Calculated properties

Calculations on Pd2AuBi2 intermetallic [C2/m, no. 12] with r2SCAN yield a states at the Fermi level per eV per atom of its element (Pd 4d) of 0.24, a states at the Fermi level per eV per atom of its element (Au 5d) of 0.11, a states at the Fermi level per eV per atom of its element (Bi 6s) of 0.042 and a states at the Fermi level per eV per atom of its element (Bi 6p) of 0.62.

Calculations on CoIr5Ga6 intermetallic [Cmmm, no. 65] with r2SCAN yield a states at the Fermi level per eV per atom of its element (Co 3d) of 0.28, a states at the Fermi level per eV per atom of its element (Ir 5d) of 0.29, a states at the Fermi level per eV per atom of its element (Ga 4s) of 0.051 and a states at the Fermi level per eV per atom of its element (Ga 4p) of 0.10.

With r2SCAN, we obtain for strontium lanthanum boride (SrLa2B18) [P4/mmm, no. 123] a states at the Fermi level per eV per atom of its element (Sr 4d) of 0.13, a states at the Fermi level per eV per atom of its element (La 5d) of 0.29, a states at the Fermi level per eV per atom of its element (La 4f) of 0.14 and a states at the Fermi level per eV per atom of its element (B 2p) of 0.052.

With r2SCAN, we obtain for Nb4BC2 [Cmcm] a states at the Fermi level per eV per atom of its element (Nb 4d) of 0.52, a states at the Fermi level per eV per atom of its element (B 2p) of 0.078 and a states at the Fermi level per eV per atom of its element (C 2p) of 0.078.

With r2SCAN, we obtain for titanium molybdenum zinc carbide (Ti4Mo2Zn3C3) [C2/c, no. 15] a states at the Fermi level per eV per atom of its element (Ti 3d) of 1.22, a states at the Fermi level per eV per atom of its element (Mo 4d) of 0.97, a states at the Fermi level per eV per atom of its element (Zn 3d) of 0.026 and a states at the Fermi level per eV per atom of its element (C 2p) of 0.090.

With r2SCAN, we obtain for CaPdIn5 intermetallic [P4/mmm, no. 123] a states at the Fermi level per eV per atom of its element (Ca 3d) of 0.31, a states at the Fermi level per eV per atom of its element (Pd 4d) of 0.17, a states at the Fermi level per eV per atom of its element (In 5s) of 0.085 and a states at the Fermi level per eV per atom of its element (In 5p) of 0.29.

Calculations on Gd3CoNi intermetallic [C2/m, no. 12] with r2SCAN yield a states at the Fermi level per eV per atom of its element (Gd 5d) of 0.77, a states at the Fermi level per eV per atom of its element (Gd 4f) of 0.026, a states at the Fermi level per eV per atom of its element (Co 3d) of 0.48 and a states at the Fermi level per eV per atom of its element (Ni 3d) of 0.38.

Calculations on Zr3Au2Al [P4/mmm] with r2SCAN yield a states at the Fermi level per eV per atom of its element (Zr 4d) of 1.18, a states at the Fermi level per eV per atom of its element (Au 5d) of 0.11 and a states at the Fermi level per eV per atom of its element (Al 3p) of 0.15.

Calculations on TaPd6Ag [P4/mmm] with r2SCAN yield a states at the Fermi level per eV per atom of its element (Ta 5d) of 0.56, a states at the Fermi level per eV per atom of its element (Pd 4d) of 0.52 and a states at the Fermi level per eV per atom of its element (Ag 4d) of 0.14.

With r2SCAN, we obtain for Sr6NiPt intermetallic [P-31c, no. 163] a states at the Fermi level per eV per atom of its element (Sr 4d) of 0.57, a states at the Fermi level per eV per atom of its element (Ni 3d) of 0.16 and a states at the Fermi level per eV per atom of its element (Pt 5d) of 0.061.

With r2SCAN, we obtain for YTaIr intermetallic [Imma, no. 74] a states at the Fermi level per eV per atom of its element (Y 4d) of 0.55, a states at the Fermi level per eV per atom of its element (Ta 5d) of 0.89 and a states at the Fermi level per eV per atom of its element (Ir 5d) of 0.25.

With r2SCAN, we obtain for Sr3Ag2Sn2 [Pbcm] a states at the Fermi level per eV per atom of its element (Sr 4d) of 0.049, a states at the Fermi level per eV per atom of its element (Ag 4d) of 0.006, a states at the Fermi level per eV per atom of its element (Sn 5s) of 0.002 and a states at the Fermi level per eV per atom of its element (Sn 5p) of 0.047.

Calculations on Sc3Pt4Al4 [Immm] with r2SCAN yield a states at the Fermi level per eV per atom of its element (Sc 3d) of 0.99, a states at the Fermi level per eV per atom of its element (Pt 5d) of 0.18 and a states at the Fermi level per eV per atom of its element (Al 3p) of 0.40.

With r2SCAN, we obtain for Ni3Cu intermetallic [Pmmm, no. 47] a states at the Fermi level per eV per atom of its element (Ni 3d) of 1.22 and a states at the Fermi level per eV per atom of its element (Cu 3d) of 0.27.

With r2SCAN, we obtain for AgAl3 intermetallic [P-1, no. 2] a states at the Fermi level per eV per atom of its element (Ag 4d) of 0.079 and a states at the Fermi level per eV per atom of its element (Al 3p) of 0.25.

Calculations on nickel ruthenium germanide (NiRuGe4) [I4/mcm, no. 140] with r2SCAN yield a states at the Fermi level per eV per atom of its element (Ni 3d) of 0.57, a states at the Fermi level per eV per atom of its element (Ru 4d) of 0.55, a states at the Fermi level per eV per atom of its element (Ge 4s) of 0.039 and a states at the Fermi level per eV per atom of its element (Ge 4p) of 0.21.